formula & symmetry & case & functional & remark & result \\
\hline
Sn$_3$NbS$_8$ & P3m1 & S-site I (site 3 of 8), 1-in-24 replacement & BEEF-vdW & - & density of states within about 0.4 eV of the Fermi level 0.325 states/eV per atom \\
Mg2Rh4AlSi & P4/mmm & - & GGA-PBEsol & - & density of states within about 0.4 eV of the Fermi level 0.186 states/eV per atom \\
Nb$_3$Br$_8$ (triniobium octabromide) & - & neutral Br vacancy defect (site 3 of 4) in a sheet, periodic cell with 33 atoms & GGA-PBEsol & - & density of states within about 0.4 eV of the Fermi level 0.283 states/eV per atom \\
AlRuZr & P31m & - & MS-PBEl & - & density of states within about 0.4 eV of the Fermi level 0.670 states/eV per atom \\
Sn$_2$AuPt$_9$ & P4/mmm & +2% equibiaxial strain in (001) & r²SCAN & - & density of states within about 0.4 eV of the Fermi level 0.782 states/eV per atom; mean in-plane stress, positive in tension 3.054 GPa \\
AgMgSr$_2$ & Fm-3m & - & GGA-PBEsol & - & density of states within about 0.4 eV of the Fermi level 0.788 states/eV per atom \\
SnIn$_7$Pt$_4$Rh$_2$ & Pm & uniaxial strain ∥ [100]: -1.6% & HSE12 & - & density of states within about 0.4 eV of the Fermi level 0.353 states/eV per atom \\
W2TiMoTe8 & Pmm2 & Sb(Ti), 1/4 substitution & r²SCAN & - & density of states within about 0.4 eV of the Fermi level 0.344 states/eV per atom \\
Ga$_2$Co$_3$Mn & Cmmm & - & SCAN+rVV10 & - & density of states within about 0.4 eV of the Fermi level 0.598 states/eV per atom; spin polarisation near the Fermi level 10.80 %; largest spin moment on one atom 3.222 μB \\
Ta5CdS12 & P-62m & close pair & rev-vdW-DF2 & - & density of states within about 0.4 eV of the Fermi level 0.516 states/eV per atom \\
TiVO4 & Pmmm & - & GGA-PBEsol & - & density of states within about 0.4 eV of the Fermi level 0.401 states/eV per atom; spin polarisation near the Fermi level 81.20 %; largest spin moment on one atom 0.996 μB; energy relative to the I41md order 6.191 meV/atom \\
Ag2CuSnS4 & Fmm2 & - & BEEF-vdW & - & density of states within about 0.4 eV of the Fermi level 0.587 states/eV per atom \\
Ti6TaIn5 & Cmmm & Sn substituting for In (site 1 of 3), 10% Sn & GGA-PBEsol & - & density of states within about 0.4 eV of the Fermi level 0.942 states/eV per atom \\
Sc6Ru4FeCo & P4/mmm & 1 + 1 superlattice & HSE & doubtful & density of states within about 0.4 eV of the Fermi level 0.367 states/eV per atom \\
SnGaCo$_2$Fe$_8$ & I4/mmm & - & GGA-PBEsol & - & density of states within about 0.4 eV of the Fermi level 1.011 states/eV per atom; spin polarisation near the Fermi level -7.48 %; largest spin moment on one atom 2.590 μB \\
cubic perovskite NbBaO$_3$ & - & - & LAK & - & density of states within about 0.4 eV of the Fermi level 0.260 states/eV per atom \\